Calculated properties

r²SCAN+U+rVV10 run on triclinic CsFe2PdBr8 (space group P1) finished: dNN(Fe–Br) = 2.34 Å, dNN(Pd–Br) = 2.59 Å, dNN(Cs–Br) = 3.55 Å
r²SCAN run on Ba2PdPt3Ga4 (space group P-4m2) finished: ε″ (interband, 3 eV) = 8.3, ε″ (interband, 5 eV) = 5.4
GGA-PBEsol run on tetragonal Y2Hf2RuIr3 (space group I4mm) finished: bulk elastic modulus = 169 GPa
AMSET without the carriers' screening of phonons (r²SCAN's bands fitted to HSE06's, with spin-orbit coupling) run on ZnAlPS (space group R3m) finished: fraction of electron scattering due to polar phonons in the pure crystal at 600 K = 96 %, AMSET n-type PF_best/PF_worst at 600 K and the optimal doping for the best axis = 1.2, AMSET-calculated best-axis power factor (PF) at 600 K, maximized over electron concentration = 18.6 μW/(cm K²), n-type electrical conductivity from AMSET at a carrier density of 10¹⁹ cm⁻³ and T = 600 K = 62 S/cm, AMSET carrier mobility at an n-type doping level of 10¹⁹ cm⁻³ and T = 600 K = 38 cm²/(V s)
HSE run on monoclinic AgCdInS3 (space group Cm), In-on-Cd antisite finished: (+1/0) level relative to the valence band maximum = 1.23 eV, (+1/0) level's depth below the conduction band minimum = 0.02 eV
r²SCAN with HSE06 band edges run on zinc-blende GeSi, Si-site vacancy finished: number of unpaired electrons (q = 0) = 0.00, number of unpaired electrons (q = -1) = 1, number of unpaired electrons (q = -2) = 0.00
optB86b-vdW run on In3Se4 (space group R-3m) finished: atomic volume = 25 Å3/atom
r²SCAN run on orthorhombic La2HfZrPt2 (space group Ibam) finished: ε″ (interband, 3 eV) = 10, ε″ (interband, 5 eV) = 11
r²SCAN run on YSi on InGaP2(110) finished: interfacial energy σ = -0.33 J m-2
r²SCAN+rVV10 run on hexagonal Ge2TeSe (space group P63mc), (10-11) surface finished: γ_surf = 0.4 J m-2
r²SCAN+U run on triclinic Mn5V(PO4)6 (space group P1) finished: net spin moment = 0.1 Bohr magnetons per atom
SCAN+rVV10 run on tetragonal Ti4CrN5 (space group I4/mmm) (remark: doubtful: it includes the strain energy of another functional's geometry) finished: E_form = -1.8 eV atom⁻¹